Calculated properties

NbW2SiGe5 (space group Cm) by PBEsol => unit cell volume (Z = 2) 269.4 Å³
GaSb (space group R-3m) by LDA => conventional cell volume (hexagonal axes, Z = 6) 336.3 Å³
TiTa3O8 (space group P2/m) by rVV10 => volume of the conventional unit cell (12 atoms) 142.2 Å³
Se (space group I4/mmm) by r²SCAN+D3(BJ) => volume of the conventional unit cell (4 atoms) 108.2 Å³
TiPtGe (space group P-6m2) by LDA => cell volume V (Z = 1) 44.44 Å³
K5LiSbAs (space group R3m) by MACE-MPA-0 (machine-learned potential) => unit cell volume (hexagonal axes) 851.2 Å³, number of formula units Z 3
MgHgO2 (space group R-3m) by AM05 => unit cell volume (hexagonal axes, 12 atoms) 162.0 Å³
K2SiB6As (space group R-3m) by r2SCAN => cell volume V (hexagonal axes) 897.6 Å³, number of atoms in the cell 60
CoGeTeO6 (space group Cmm2) by r²SCAN+U => unit cell volume (Z = 16) 1499 Å³, volume per atom 10.41 Å³
Sb2O2S (space group P21/m) by r²SCAN+D4 => unit cell volume (Z = 2) 216.5 Å³
Na9Sm6NbO16 (space group P2) by HSE06 => unit cell volume (Z = 1) 448.3 Å³, volume per atom 14.01 Å³
Zn5Se4Te (space group R3m) by Stillinger-Weber (force field) => volume of the conventional unit cell (hexagonal axes) 720.6 Å³, number of atoms in the cell 30, volume per atom 24.02 Å³
fcc Cu by EAM (force field) => cell volume (4 atoms) 47.24 Å³
AgRuAu2 (space group I-4m2) by SevenNet-0 (machine-learned potential) (remark: doubtful: it relaxed to a cell whose proportions differ from the given one's by over 8%) => unit cell volume 138.0 Å³, number of atoms in the cell 8, volume per atom 17.25 Å³
Ca4InBi (space group P4mm) by r2SCAN => cell volume V (Z = 1) 203.8 Å³, volume per atom 33.96 Å³
AlBP2 (space group P-4m2) by PET-OMat-S (machine-learned potential) => volume of the conventional unit cell 64.17 Å³, number of formula units Z 1, volume per atom 16.04 Å³
Ba(BrO3)2·H2O (space group C2/c) by r2SCAN => cell volume (Z = 4) 691.7 Å³
W4Mn (space group I4/m) by r2SCAN => unit cell volume 152.8 Å³, number of atoms in the cell 10
CsLiMgTe2 (space group I-4m2) by HSEsol => cell volume V 326.7 Å³, number of formula units Z 2
LaPdP (space group I4_1md) by HSE06 => volume of the conventional unit cell 253.3 Å³, number of atoms in the cell 12
TlCuSe (space group P4/nmm) by HSEsol => unit cell volume (6 atoms) 135.0 Å³
Bi6ThO12 (space group P1) by r²SCANh => cell volume (Z = 1) 301.3 Å³, volume per atom 15.86 Å³
CrOs3 (space group Pm-3m) by r2SCAN => unit cell volume 54.76 Å³, number of atoms in the cell 4
HfTiFe2Ir2Ga2 (space group P-4m2) by HSE06 => conventional cell volume 110.7 Å³, number of formula units Z 1